[r2SCAN] MnNi₂Al₅ (space group I4/mmm, No. 139): unscreened plasma energy of free electrons = 5.07 eV, least unscreened plasma energy over polarisations = 4.99 eV, lowest plasmon = 17.55 eV, plasmonic quality −ε1/ε2 at 633 nm = 0.12, sunlight absorbed by an opaque piece = 40 %, daylight through a 10 nm film = 20 %
[r2SCAN] Mg₃Au₂In (space group P4/mmm, No. 123): states at the Fermi level per eV per atom of its element (Au 5d) = 0.045, states at the Fermi level per eV per atom of its element (In 5s) = 0.13, states at the Fermi level per eV per atom of its element (In 5p) = 0.48
[r2SCAN] Y₅Al₂Se₂ (space group Cmce, No. 64): states at the Fermi level per eV per atom of its element (Y 4d) = 0.93, states at the Fermi level per eV per atom of its element (Al 3p) = 0.16, states at the Fermi level per eV per atom of its element (Se 4p) = 0.047
[BEEF-vdW] YNbO₄ (yttrium orthoniobate) (space group F-43m, No. 216): lowest optical phonon at the zone centre (negative if imaginary) = 42.67 cm⁻¹
[r2SCAN0] Ba₁₆CuHf₃O₂₄ (space group P-1, No. 2): density = 6.72 g/cm³, energy above competing phases = 87 meV/atom
[HISS] Na₂AgTlCl₆ (space group R3, No. 146): shear modulus (Hill average) = 7.06 GPa, Young's modulus (Hill average) = 19.48 GPa, elastic constant C11 = 38.21 GPa, elastic constant C12 = 24.20 GPa, elastic constant C13 = 20.65 GPa, elastic constant C33 = 37.09 GPa
[r2SCAN] La4Pd3Au (space group Pmm2): calculated band gap with spin-orbit coupling = 0.00 eV
[r2SCAN with HSE06 band edges] PdSeO₄ (palladium(II) selenate) (space group C2/c, No. 15), V_{Pd} center, in equilibrium with the competing phases the host would decompose into (remark: further charges may be stable): formation energy with Fermi level at valence band top (charge -1) = 2.83 eV, formation energy with Fermi level at valence band top (charge -2) = 4.91 eV
[r2SCAN] Mg2Ag5Ga5 (space group C2/m): states at the Fermi level = 0.32 per eV per atom
[r2SCAN+rVV10 shifted to the HSE06 gap] TlCrHfSe₄ (space group P2/m, No. 10): calculated onset above band gap = 0.20 eV, onset of direct absorption at 10 per μm = 1.92 eV, direct absorption at 589 nm = 20 per μm, efficiency of an ideal solar cell 0.5 μm thick by direct absorption = 28.3 %
[PBEsol] Hf₃NbC₂Si₂ (space group P3m1, No. 156): lowest optical phonon at the zone centre (negative if imaginary) = 71.99 cm⁻¹, resistivity from phonons at 300 K (in the basal plane) = 30.89 μΩ cm, resistivity from phonons at 300 K (along c) = 46.44 μΩ cm, electron-phonon coupling constant λ = 0.595, electrons' mean free path at 300 K = 4.442 nm
[optB86b-vdW] TiTaSi (space group P31m, No. 157), As_{Si} center (6-fold site), 1 in every 9 substituted (remark: doubtful: it includes the strain energy of another functional's geometry): substitution energy = 0.04 eV